Simulation summary

Ta5WMn4 in P4/mmm, at 6 GPa | LDA | DOS near E_F (about ±0.2 eV) 0.521 states/eV per atom
tetragonal LaOF, V_La center | r2SCAN with HSE06 band edges | luminescence band width at room temperature for capture of an electron by the defect with charge -2 0.69 eV
NbMnCa2O6 in P1, no. 1 | HSE | calculated minimum direct energy gap 0.63 eV
α-Pt2Si(100)/tetragonal copper zinc germanium sulfide (110) | r2SCAN+rVV10 (remark: this method failed a lab check: work of separation) | work of separation per unit area 1.25 J m⁻²
Ti4Ba2O9F2 in C2/m, no. 12, conduction electrons | HSE06 + spin-orbit coupling | thermopower at room temperature for a doping level of 1e+18 cm⁻³ -684 uV/K | thermopower at room temperature for a doping level of 1e+19 cm⁻³ -485 uV/K | thermopower at room temperature for a doping level of 1e+20 cm⁻³ -286 uV/K | thermopower at room temperature for a doping level of 1e+21 cm⁻³ -84 uV/K
NbOF3 in P42/mnm, no. 136 | r2SCAN+rVV10 | average volume per atom 13.1 A^3/atom
ZnAg2Mg3 in Cmmm, no. 65 | r²SCAN | average QTAIM atomic volume of Mg 6.3 Å3 | average QTAIM atomic volume of Ag 30.1 Å3 | average QTAIM atomic volume of Zn 27.5 Å3
12H polytype of CdI2 in P-3m1, no. 164, 2D sheet, 1L | PET-MAD-S 1.6+D3(BJ) (machine-learned potential) | formation energy per atom -0.89 eV/atom
Sr2C3 in Fdd2, no. 43 | r2SCAN + spin-orbit coupling (remark: The undoped crystal's own electrons and holes change the coefficient by 10 μV/K or more up to 10¹⁸ per cm³ at 900 K, and the second set's often at heavier doping and lower temperature too. Those values hang on the gap, and on giving electrons and holes the same relaxation time. r2SCAN usually makes a gap too narrow. HSE06 gives these bands a gap of 1.70 eV) | undoped thermopower S at 900 K with relaxation time inversely proportional to the DOS 6 uV/K
HoPt3 in Pm-3m | BEEF-vdW | formation energy per atom -1.05 eV/atom
SnNi3La4 in Pmm2, no. 25 | r²SCAN | Fermi-level density of states g(E_F) in the presence of SOC 0.82 per eV per atom
GaAl3N2AsP in Cm, no. 8 | r²SCAN | formation energy per atom -0.66 eV/atom
platinum(001)–olivine-structured magnesium orthosilicate (100) interface | r2SCAN+rVV10 (remark: this method failed a lab check: a work of adhesion's change between two substrates) | interface separation energy 1.08 J m⁻² | W_adh (upper limit 2 × metal surface energy) 1.08 J m⁻² | θ_c 125 deg
Au2Sr2Sb in P4/mbm, no. 127 | HSE | DOS near E_F (about ±0.4 eV) 0.331 states/eV per atom
Co4CaSb12 in Im-3, no. 204 | r²SCAN | Fermi-level density of states g(E_F) in the presence of SOC 0.39 per eV per atom
Co2Pt2Ni3 in C2/m, +1.6% uniaxial strain along [010] | GGA-PBEsol | average volume per atom 11.9 A^3/atom